formula  symmetry  functional  result
CaCd7Al4As4S8  R3m, no. 160  r2SCAN+rVV10  unit cell volume (hexagonal axes) 1646 Å³; number of atoms in the cell 72
Zr3Ti3CoSe2  P-62m, no. 189  SevenNet-0 (machine-learned potential)  volume of the conventional unit cell 158.0 Å³; number of atoms in the cell 9
Ba2ZrS4  I4/mmm  revTPSS  volume of the unit cell (14 atoms) 390.3 Å³; volume per atom 27.88 Å³
Sr2CdO2Cl2  C2/m, no. 12  r2SCAN  unit cell volume 303.8 Å³; number of atoms in the cell 14
Cs2Au2Br5I  Fmm2, no. 42  PBE  unit cell volume 1544 Å³; number of atoms in the cell 40
Mg2Pb3As3  P4mm, no. 99  PBEsol  cell volume V (8 atoms) 188.6 Å³
CrP4  P2_1/c, no. 14  r2SCAN+rVV10  unit cell volume 160.2 Å³; number of formula units Z 2; volume per atom 16.02 Å³
K4CoIr3S8  R-3m, no. 166  r2SCAN  volume of the unit cell (hexagonal axes, Z = 3) 941.3 Å³; volume per atom 19.61 Å³
NaCa4Ag2Te6  P-3m1, no. 164  r2SCAN  unit-cell volume 401.3 Å³; number of formula units Z 1
Hf5ZrC4  C2/m  r2SCAN  unit cell volume 300.6 Å³; number of formula units Z 2; volume per atom 15.03 Å³
Mg3Nb6O9F2  P-3m1  r2SCAN  unit cell volume (20 atoms) 242.0 Å³; volume per atom 12.10 Å³
CaMgAg2  C2/m, no. 12  PET-OMat-S (machine-learned potential)  unit cell volume 186.2 Å³; number of atoms in the cell 8
Li4SiGeS6  Cm, no. 8  SOGGA  unit cell volume 460.4 Å³; number of atoms in the cell 24
HgAsOSe  C2, no. 5  WC  unit cell volume 318.8 Å³; number of formula units Z 4
YNbO4  P-4m2  PBE  cell volume V (6 atoms) 70.38 Å³
MoIrSe2Te2  P2/m, no. 10  PBE  cell volume V (Z = 1) 135.5 Å³